crystal & space group & system & functional & result \\
\hline
Fr2CuCl5 & I4mm & - & r²SCAN+rVV10 & in-plane (ab) hole effective mass 3.2 m0; hole eff. mass (c direction) 1.5 m0 \\
C12H24INaO6 & R-3 & - & r²SCAN+rVV10 & effective mass of electrons in the (001) plane 1.2 m0; electron effective mass m_e* along the c direction 0.85 m0 \\
Nb4CoP & P4/mcc & - & r2SCAN & stiffness matrix element C11 347 GPa; stiffness matrix element C12 128 GPa; stiffness matrix element C13 134 GPa; stiffness matrix element C33 356 GPa; stiffness matrix element C44 107 GPa; stiffness matrix element C66 114 GPa \\
Rb2PtS2(001)/NaCl(100) interface & - & - & r²SCAN+rVV10 & interfacial work of separation 0.264 J m-2; smallest cross-interface atomic separation 2.86 angstrom; interface dipole Δ -1.26 eV \\
TbAs(100)/Sr3V2O8(0001) interface & - & - & r²SCAN+rVV10 & smallest cross-interface atomic separation 2.26 angstrom; interface dipole Δ 2.71 eV \\
interface of KNbO3 with BaxCa1−xHfO3 (x = 0.5) on KNbO3(001) & - & - & a dielectric-dependent hybrid + spin-orbit coupling & VBM of KNbO3 relative to Ba0.5Ca0.5HfO3 0.336 eV; calculated E_g(KNbO3) 2.889 eV; calculated E_g(Ba0.5Ca0.5HfO3) 5.929 eV \\
Ba5RaAs3I3 & Cm & - & r2SCAN & calculated bandgap 1.52 eV \\
Y5Ge3 & P63/mcm & neutral yttrium vacancy (VY), Wyckoff position 4d (1/3, 2/3, 0), Y-rich conditions & r2SCAN & defect formation energy without geometry optimisation 2.63 eV \\